Simulation summary

Formula & Space group & System & Functional & Remark & Result & lab value \\
\hline
TmRhSn & P-62m & - & DFT (r2SCAN) & - & mean Bader charge on thulium atoms 1.59 e; mean Bader charge on rhodium atoms -1.39 e; mean Bader charge on tin atoms -0.20 e & - \\
V4GaSnC2 & P-6m2 & - & DFT (r2SCAN) & - & Sn 5s PDOS per atom integrated over occupied states 1.4; normalized first moment of the occupied Sn 5s projected density of states about EF -8.30 eV; Sn 5p PDOS per atom integrated over occupied states 2.8; C 2p PDOS per atom integrated over occupied states 3.3; normalized first moment of the occupied C 2p projected density of states about EF -4.62 eV & - \\
BiMgS2Br & C2/m & - & DFT (r2SCAN) & - & Bi-site Vzz -33.9 ×10²¹ V/m²; asymmetry parameter η of the Bi EFG tensor 0.19; Bi quadrupolar coupling constant CQ (absolute value) 346 MHz; highest ν_NQR(Bi) 57.6 MHz; Br-site Vzz -10.1 ×10²¹ V/m²; asymmetry parameter η of the Br EFG tensor 0.23 & - \\
CaAu11Sn & C2/m & - & DFT (r2SCAN) & - & real part of the relative permittivity at 633 nm -14; imaginary part of the dielectric function at 633 nm 12 & - \\
ZnAu2Br4 & I-42m & - & r²SCAN + SOC & - & valence-band spin splitting Δv 0.00 meV; coefficient α of the SOC-induced valence-band spin splitting 0.14 eV Å; spin splitting ΔCB 0.00 meV & - \\
CuAu-type NiPt & - & - & DFT (r2SCAN) & - & percent change in lattice parameter a per 1% change in volume 0.29; percent expansion of the c axis for 1% volume expansion 0.41 & - \\
cubic AlAs & - & Al_As defect & r²SCAN with HSE06 band edges & - & zero-phonon transition energy for hole capture by the q = -1 defect 1.07 eV; relaxation energy for hole capture in charge state -1 0.27 eV; mean phonon energy ħω for hole capture at q = -1 37 meV; lower-bound estimate of the Huang–Rhys parameter S for hole trapping in charge state -1 7.2; classical activation energy for non-radiative capture of a hole by the defect with charge -1 0.61 eV; luminescence band maximum for radiative capture of a hole by the defect with charge -1 0.80 eV & - \\
CdIn2GeN4 & I-42m & - & DFT (r2SCAN) & - & average on-site force constant of Cd 130 N/m; average on-site force constant of In 238 N/m; average on-site force constant of Ge 408 N/m; average on-site force constant of N 254 N/m & - \\
HfAuAl & P-62m & (10-10) surface, 5.8 Å film & v2-sregTM & - & vacuum work function 4.0 eV & - \\
Ca2Pt3Ge2 & C2/m & - & DFT (r2SCAN) & - & shortest Pt–Ge bond length 2.53 Å; shortest Ca–Ge bond length 3.00 Å & - \\
C22H24Se4 & P-1 & - & DD-r²SCANH & - & calculated energy gap 3.4 eV & - \\
Ba3BiSc2O9 & P-3m1 & - & DFT (r2SCAN) & - & E_form -2.8 eV/atom & - \\
Sn3SeS3 & Cmcm & - & r²SCAN+rVV10 & - & Sn 5s PDOS per atom integrated over occupied states 1.7; normalized first moment of the occupied Sn 5s projected density of states about EF -6.35 eV; Sn 5p PDOS per atom integrated over occupied states 1.8; Se 4p PDOS per atom integrated over occupied states 4.5; normalized first moment of the occupied Se 4p projected density of states about EF -2.48 eV; S 3p PDOS per atom integrated over occupied states 4.6 & - \\
Rb2HgSe & Fm-3m & - & r²SCAN+rVV10 & - & average QTAIM atomic volume of Rb 26.8 Å³; average QTAIM atomic volume of Hg 37.5 Å³; average QTAIM atomic volume of Se 44.6 Å³ & - \\
Sc3Mn4Ge4 & Immm & (015) slab & DFT (r2SCAN) & - & vacuum work function 3.9 eV & - \\
Zn4BeS5 & I-4m2 & Mn_Zn defect, Wyckoff position 4e (0, 0, 0.2), at the chemical potential limit most favorable to the defect & r²SCAN with HSE06 band edges & further charges may be stable & ΔEf(q = -1) with the Fermi energy at the VBM 4.08 eV & - \\
CaAu11Al & C2/m & - & DFT (r2SCAN) & - & ε2^inter(0.5 eV) 106; ε2^inter(0.75 eV) 53; ε2^inter(1 eV) 39; ε2^inter(1.25 eV) 32; ε2^inter(1.5 eV) 21; ε2^inter(2 eV) 12 & - \\
La4Zn2N & C2/m & - & DFT (r2SCAN) & - & mean Bader charge on lanthanum atoms 1.05 e; mean Bader charge on zinc atoms -1.20 e; mean Bader charge on nitrogen atoms -1.80 e & - \\
ZrTiAs & I4/mmm & at 10 GPa & DFT (r2SCAN) & - & lattice constant a 3.699 Å; cell parameter along the c axis 14.60 Å; density 7.117 g/cc; average nearest-neighbor distance ⟨dNN⟩ 2.658 Å; shortest As–X distance (X in the first shell) 2.643 Å; maximum distance from As to its first-shell neighbors 2.790 Å & ZrTiAs (La2Sb type, I4/mmm) at ambient pressure: a = 3.793, c = 14.802 Å \\
Th2PuO6 & P-3m1 & - & DFT (r2SCAN) & - & conduction-band effective mass 23.00 m0 & - \\
Mn0.75Zn0.25Pd & P4/mmm & statistically disordered mixed crystal & DFT (r2SCAN) & - & ⟨dNN(Mn–Mn)⟩ 2.85 Å; average nearest-neighbor distance d(Mn–Zn) 2.87 Å; average nearest-neighbor distance d(Mn–Pd) 2.70 Å; ⟨dNN(Zn–Zn)⟩ 2.89 Å; average nearest-neighbor distance d(Zn–Pd) 2.68 Å & - \\
Ga3PAs2 & Imm2 & - & PET-MAD-S 1.6 (machine-learned potential) & - & E_form -0.5 eV/atom & - \\
MgCd3Te4 & Amm2 & - & hybrid DFT (HSE06) & - & high-frequency dielectric constant 6.43; refractive index 2.54; linear birefringence 0.006; sub-bandgap reflectance 0.189; αel 42.2 Å³ per formula unit & - \\
PdAg2Au9 & P4/mmm & - & DFT (r2SCAN) & - & second-order elastic constant C11 166 GPa; second-order elastic constant C12 134 GPa; second-order elastic constant C13 137 GPa; second-order elastic constant C33 168 GPa; second-order elastic constant C44 38.3 GPa; second-order elastic constant C66 33.6 GPa & - \\